r²SCAN gives OsCaO4 (space group Cmcm) a conventional cell volume of 311.3 Å³, a number of atoms in the cell of 24 and a volume per atom of 12.97 Å³.